Simulation summary

[r²SCAN with HSE06 band edges] YSrF5 in No. 15, S-for-F substitution, atomic position 4e: 0, 0.88, 0.25 (remark: further charges may be stable): unpaired electrons (charge +3) = 0.00, unpaired electrons (charge +1) = 0.00, unpaired electrons (charge 0) = 1, unpaired electrons (charge -1) = 0.00
[HSE06] Li3LaN2 in P-3m1: calculated least direct gap = 2.35 eV
[r²SCAN+rVV10 with HSE06 band edges] Cd3Te2Se in No. 9, N-for-Se substitution, at the chemical potential limit most favorable to the defect: formation energy with Fermi level in mid gap = 2.75 eV
[r2SCAN] ZnCo3Cr2 in No. 123: mean field temperature = 478 K, Curie Weiss temperature = 405 K, magnon bandwidth = 364 meV
[SevenNet-0 (machine-learned potential)] AlCu2 in No. 139: volume = 12.7 Å³ per atom
[r²SCAN with HSE06 band edges] HgZnS2 in P-4m2, S on Zn's site, in the growth that favours it most: formation energy with Fermi level at valence band top (charge +2) = 0.99 eV, formation energy with Fermi level at valence band top (charge +1) = 1.16 eV, formation energy with Fermi level at valence band top (charge 0) = 1.80 eV, formation energy with Fermi level at valence band top (charge -1) = 3.22 eV, formation energy with Fermi level at valence band top (charge -2) = 4.67 eV
[r2SCAN] Sn2Pt9V in No. 123: plasma frequency = 2.51 eV, rms Fermi velocity = 2.99 ×10⁵ m/s, resistivity times mean free path = 25.5 ×10⁻¹⁶ Ω m², lowest plasma frequency = 1.98 eV, highest plasma frequency = 2.74 eV, resistivity times mean free path along best axis = 22.0 ×10⁻¹⁶ Ω m²
[r²SCAN+rVV10] InNaK2Cl6 in No. 14: electron density of states mass = 0.73 m_e, effective density of conduction states at 300 K = 1.6e+19 per cm³, distance to the next conduction band = 0.50 eV, hole mass = 11 m_e, hole density of states mass = 18 m_e, effective density of valence states at 300 K = 1.9e+21 per cm³
[r²SCAN+rVV10] C10H6CuN4O4 in P21/c: hole mass (at 21° from the normal to the bc plane) = 8.8 m_e, hole mass (along b) = 14 m_e
[r²SCAN+rVV10] hexagonal Nb4AlC3 (0001)/monoclinic Y2MoO6 (010) interface: shortest distance across = 2.11 Å, interface dipole = -0.24 eV
[PBEsol] VSe in No. 194, +2% uniaxial strain parallel to [0001] (remark: not the ground state): magnetic moment = 1.00 μB per atom
[r²SCAN+rVV10 with HSE06 band edges] Li2SnSe3 in Cc, Sb on Sn's site: unpaired electrons (charge +1) = 0.00, unpaired electrons (charge 0) = 1, unpaired electrons (charge -1) = 0.00